With r²SCAN, we obtain for the (11-20) face of IrO₁₂Sc₆ (space group R-3) (outermost layer Sc, subsurface O) a magnetic moment within the atomic spheres of the uppermost Ir atoms of 1.07 Bohr magnetons.
Calculations on the (10-10) face of CuSiYb (space group P6₃/mmc) (outermost layer half a layer of CuSi, subsurface half a layer of CuSi and 2 Yb) with r²SCAN yield a magnetic moment within the atomic spheres of the uppermost Yb atoms of 0.19 Bohr magnetons.
With r²SCAN, we obtain for the (001) surface of SrCo2Ge2 (space group I4/mmm) (ending in half a plane of Sr over Ge) a magnetic moment within the atomic spheres of the uppermost Co atoms of 1.32 Bohr magnetons.
With r2SCAN+U, we obtain for the (110) face of inverse spinel Al₂NiO₄ (space group P4₁22) (outermost layer Al, subsurface 2 O) a magnetic moment within the atomic spheres of the uppermost Ni atoms of 1.63 Bohr magnetons.
With r2SCAN+U, we obtain for the (001) surface of Cr2SiO4 (space group Fddd) (ending in 2 O over Cr2Si) a magnetic moment within the atomic spheres of the uppermost Cr atoms of 3.07 Bohr magnetons.
Calculations on the (201) face of B₂FeW₂ (space group P4/mbm) (outermost layer B, subsurface W) with r²SCAN yield a magnetic moment within the atomic spheres of the uppermost Fe atoms of 2.49 Bohr magnetons.
With r2SCAN+rVV10, we obtain for the (11-1) surface of C22H24CuN4O4 (space group P-1) (ending in O (out of CONH) over half a plane of C2O2H4, 2 C, CH3, CNH (out of CONH) and CH) a magnetic moment within the atomic spheres of the uppermost Cu atoms of 0.50 Bohr magnetons.
Calculations on the (001) face of Gd₂O₁₅W₄ (space group P-1) (outermost layer 2 O, subsurface 2 W) with r²SCAN yield a magnetic moment within the atomic spheres of the uppermost Gd atoms of 6.86 Bohr magnetons.
With r²SCAN, we obtain for the (010) face of CoFe₃ (space group Cmcm) (outermost layer CoFe3, subsurface CoFe3) a magnetic moment within the atomic spheres of the uppermost Fe atoms of 3.01 Bohr magnetons and a magnetic moment within the atomic spheres of the uppermost Co atoms of 1.96 Bohr magnetons.